{"formula": "Mn3Ni", "sg": "P63/mmc", "xc": "r²SCAN", "rms displacement along one axis at 0 K (Mn) [Å]": 0.043, "rms displacement along one axis at 0 K (Ni) [Å]": 0.042}
{"formula": "amorphous Co79Fe11Y10 alloy", "xc": "r²SCAN", "remark": "a learned potential made the glass", "harmonic heat capacity (100 K) [J/(g K)]": 0.238, "harmonic heat capacity (150 K) [J/(g K)]": 0.311, "harmonic heat capacity (200 K) [J/(g K)]": 0.347, "harmonic heat capacity (250 K) [J/(g K)]": 0.366, "harmonic heat capacity (300 K) [J/(g K)]": 0.377, "harmonic heat capacity (400 K) [J/(g K)]": 0.389}